The inner-shell 2p electrons of Ni atoms in hexagonal Ni$_3$Sn (reference: NiAl, in space group 221) was studied in DFT-r2SCAN, where its E$_B$ referred to the Fermi level equals 852.11 eV, its XPS chemical shift equals -0.69 eV, its initial-state term of the binding energy shift ΔE$_B$ equals -0.45 eV and its final-state contribution to the core-level shift equals -0.24 eV. The inner-shell 3d electrons of Se atoms in In$_3$Se$_4$ (R$\bar{3}$m) (reference: 2H-NbSe2, in space group 194) was studied in DFT-r2SCAN, where its E$_B$ referred to the Fermi level equals 53.87 eV, its XPS chemical shift equals 0.77 eV, its initial-state term of the binding energy shift ΔE$_B$ equals 0.74 eV and its final-state contribution to the core-level shift equals 0.03 eV. Within DFT-r2SCAN, the inner-shell 2p electrons of Ni atoms in La$_2$MgNi$_2$ (P4/mbm) (reference: NiAl, in space group 221) is found to have an E$_B$ referred to the Fermi level of 852.18 eV, a XPS chemical shift of -0.62 eV, an initial-state term of the binding energy shift ΔE$_B$ of -0.54 eV and a final-state contribution to the core-level shift of -0.08 eV. The inner-shell 3d electrons of Se atoms in palladseite (Pd$_{17}$Se$_{15}$) (reference: 2H-NbSe2, in space group 194) was studied in DFT-r2SCAN, where its E$_B$ referred to the Fermi level equals 54.14 eV, its XPS chemical shift equals 1.04 eV, its initial-state term of the binding energy shift ΔE$_B$ equals 1.32 eV and its final-state contribution to the core-level shift equals -0.28 eV.